r2SCAN predicts that Ca₃CuAl₄ (Pmmn) has an average volume per atom of 24.2 Å³/atom.
r2SCAN with HSE06 band edges predicts that interstitial H in Ag7PS6 (P213) (in the growth that favours it most) has a formation energy E_f of the defect with charge +1 for a Fermi level at the top of the valence band of -0.13 eV and a formation energy E_f of the defect with charge -1 for a Fermi level at the top of the valence band of 2.83 eV.
PBEsol gives YTiPt (P4/nmm) a lowest zone-center optical phonon frequency (negative if imaginary) of 77.85 cm-1, a phonon contribution to the basal-plane electrical resistivity at 300 K of 38.15 micro-ohm cm, a phonon contribution to the c-axis resistivity at 300 K of 54.65 micro-ohm cm, a λ_e-ph of 0.504 and an average distance an electron travels between collisions at 300 K of 3.293 nm.
r2SCAN gives Zr₂Zn₂C (R3̄m) (remark: metallic, and in good metals electrons carry most of the heat) a B/G of 1.79, a speed of longitudinal sound waves of 5.17 km/s, a shear sound velocity of 2.93 km/s, an average acoustic velocity of 3.26 km/s, a Debye temperature θ_D of 380 K and a minimum lattice thermal conductivity of 0.94 W/(m·K).
HSE06 predicts that Rb₂NpO₄(O₂) (Immm) has a maximum absolute site-projected moment within O spheres of 0.32 μ_B.
r2SCAN gives scheelite lutetium vanadate a lowest zone-center optical phonon frequency (negative if imaginary) of 113.8 cm-1, an isotropic average of the lattice thermal conductivity tensor at 300 K of 6.285 W/(m·K), a phonon thermal conductivity perpendicular to the c-axis at 300 K of 6.695 W/(m·K), a c-axis lattice thermal conductivity at 300 K of 5.465 W/(m·K) and a lattice thermal conductivity (κ_xx + κ_yy + κ_zz)/3 at 300 K with one isotope per element of 6.288 W/(m·K). Experiment gives LuVO4 (I41/amd) a thermal conductivity of 7.5 W/(m K) (single crystal, along a, undoped, approximate literature average). Experiment gives LuVO4 (zircon type, I41/amd) a thermal conductivity of 7.96 W/(m K) (along a) and a thermal conductivity of 9.77 W/(m K) (along c).
r2SCAN predicts that Ca₅Si₃ (I4/mcm) has a shear modulus of 31 GPa and a Young's modulus of 75 GPa.
r2SCAN+rVV10 predicts that FrNbTe₃ (P6₃mc) has a main component V_zz of the EFG tensor at Te of 20.6 ×10²¹ V/m² and a Te quadrupolar asymmetry parameter η_Q of 0.59.
HSE06 gives the (010) facet of YNiGa (Pnma) (4.2 Å thick layer) a calculated band-gap energy of 0.00 eV.
r2SCAN+rVV10 shifted to the HSE06 gap predicts that RbK2ZnCl5 (I4/mcm) has a static refractive index n(0) of 1.64, a high-frequency dielectric constant of 2.69, an index of refraction n for 589 nm light of 1.66, a birefringence in the long-wavelength limit of 0.010, a refractive-index anisotropy at 589 nm of 0.011 and an Abbe number (ν_d) of 49.
r2SCAN+rVV10 predicts that Sc₃Sb₂Se (Immm) has a ρ_calc of 5.38 g/cm³, a formation energy with respect to competing phases of 18 meV atom⁻¹, a crystal binding energy relative to isolated atoms of 4.84 eV per atom and a total DOS at the Fermi energy of 0.36 per eV per atom.
r2SCAN gives B2 zirconium cobalt (Pm3̄m) a saturation magnetisation μ_0M_s of 0.35 T and a spin polarization at E_F of 56 %.
Meep, on r2SCAN with the gap of HSE06 predicts that Li₂AgIn₂AlTe₆ (I4̄2d) has an extinction ratio of the wire grid at 248 nm of 51.7 dB and a 248 nm transmittance as a wire-grid polarizer of 41 %.
BLYP gives TmFeO3 (Pnma) (remark: 4f moments left out) a spin moment per Fe atom of 3.52 μ_B.
r2SCAN+U, with HSE06's ε∞ gives Al₂VO₅ (Cmcm) an ε_s of 17.3.
r2SCAN gives AgZn₂AlSe₄ (I4̄2m) a pressure dependence ∂ν_i/∂P of the highest-frequency vibration of 7.5 cm-1/GPa, a Gruneisen parameter of the highest phonon mode of 1.31, a lowest mode gamma of vibrations at 50 cm-1 or higher of -0.3 and a bulk modulus of 63 GPa.